{"formula": "LiCl2", "sg": "P-1", "xc": "r2SCAN+SOC", "valence spin splitting [meV]": 0.00, "valence spin splitting coefficient α [eV Å]": 0.00, "conduction spin splitting [meV]": 0.00, "conduction spin splitting coefficient α [eV Å]": 0.00}
{"formula": "Fr2NaAcBr6", "sg": "Fm-3m", "xc": "r2SCAN+SOC", "valence spin splitting [meV]": 0.00, "valence spin splitting coefficient α [eV Å]": 0.00, "conduction spin splitting [meV]": 0.00, "conduction spin splitting coefficient α [eV Å]": 0.00}
{"formula": "LiNbO3", "sg": "C2/m", "xc": "r2SCAN+SOC", "valence spin splitting [meV]": 0.00, "valence spin splitting coefficient α [eV Å]": 0.00, "conduction spin splitting [meV]": 0.00, "conduction spin splitting coefficient α [eV Å]": 0.00}
{"formula": "TeSe2", "sg": "P1", "xc": "r2SCAN+SOC", "valence spin splitting [meV]": 160, "conduction spin splitting [meV]": 30}
{"formula": "C16H12F3NO2", "sg": "P-1", "xc": "r2SCAN+SOC", "valence spin splitting [meV]": 0.00, "valence spin splitting coefficient α [eV Å]": 0.00, "conduction spin splitting [meV]": 0.00, "conduction spin splitting coefficient α [eV Å]": 0.00}
{"formula": "BaPdV2O8", "sg": "P-3", "xc": "r2SCAN+SOC", "valence spin splitting [meV]": 0.00, "valence spin splitting coefficient α [eV Å]": 0.00, "conduction spin splitting [meV]": 0.00, "conduction spin splitting coefficient α [eV Å]": 0.00}
{"formula": "MgNb2S4", "sg": "Pnnm", "xc": "r2SCAN+SOC", "valence spin splitting [meV]": 0.00, "valence spin splitting coefficient α [eV Å]": 0.00, "conduction spin splitting [meV]": 0.00, "conduction spin splitting coefficient α [eV Å]": 0.00}
{"formula": "Sr4As3", "sg": "Pbam", "xc": "r2SCAN+SOC", "valence spin splitting [meV]": 0.00, "valence spin splitting coefficient α [eV Å]": 0.00, "conduction spin splitting [meV]": 0.00, "conduction spin splitting coefficient α [eV Å]": 0.00}
{"formula": "Cs3SrZn2F9", "sg": "P-3m1", "xc": "r2SCAN+SOC", "valence spin splitting [meV]": 0.00, "valence spin splitting coefficient α [eV Å]": 0.00, "conduction spin splitting [meV]": 0.00, "conduction spin splitting coefficient α [eV Å]": 0.00}
{"formula": "C28H18Cl6", "sg": "P-1", "xc": "r2SCAN+SOC", "valence spin splitting [meV]": 0.00, "valence spin splitting coefficient α [eV Å]": 0.00, "conduction spin splitting [meV]": 0.00, "conduction spin splitting coefficient α [eV Å]": 0.00}
{"formula": "Ra2HgO2I2", "sg": "C2/m", "xc": "r2SCAN+SOC", "valence spin splitting [meV]": 0.00, "valence spin splitting coefficient α [eV Å]": 0.00, "conduction spin splitting [meV]": 0.00, "conduction spin splitting coefficient α [eV Å]": 0.00}
{"formula": "Ca3Sn2S7", "sg": "Pbam", "xc": "r2SCAN+SOC", "valence spin splitting [meV]": 0.00, "valence spin splitting coefficient α [eV Å]": 0.00, "conduction spin splitting [meV]": 0.00, "conduction spin splitting coefficient α [eV Å]": 0.00}
{"formula": "LiBr3", "sg": "R-3m", "xc": "r2SCAN+SOC", "valence spin splitting [meV]": 0.00, "valence spin splitting coefficient α [eV Å]": 0.00, "conduction spin splitting [meV]": 0.00, "conduction spin splitting coefficient α [eV Å]": 0.00}